[r²SCAN+rVV10] ErAgTe2 in P-421m: specific heat c_v at 298 K = 0.184 kJ/(kg K)
[r2SCAN] Ca4GeP4 in P42/nmc, tetragonal: specific heat c_v at 298 K = 0.578 kJ/(kg K)